Compound	Space group	Functional	NN Th–N separation [Å]	NN Th–Te separation [Å]
Th2N2Te	I4/mmm, #139	r²SCAN	2.35	3.61